First-principles data

[r²SCAN + SOC] BaSrZnP2 (Cmc21), electrons (remark: The undoped crystal's own electrons and holes change the coefficient by 10 μV/K or more up to 10¹⁸ per cm³ at 900 K, and the second set's often at heavier doping and lower temperature too. Those values hang on the gap, and on giving electrons and holes the same relaxation time. r2SCAN usually makes a gap too narrow. HSE06 gives these bands a gap of 1.28 eV): S (900 K, doping 1e+18 cm⁻³) = -529 μV/K, S (900 K, doping 1e+19 cm⁻³) = -363 μV/K, S (900 K, doping 1e+20 cm⁻³) = -182 μV/K, S (900 K, doping 1e+21 cm⁻³) = -70 μV/K
[r²SCAN + SOC] In5S5Br (Pmn21), electrons: S (900 K, doping 1e+18 cm⁻³) = -646 μV/K, S (900 K, doping 1e+19 cm⁻³) = -449 μV/K, S (900 K, doping 1e+20 cm⁻³) = -253 μV/K, S (900 K, doping 1e+21 cm⁻³) = -84 μV/K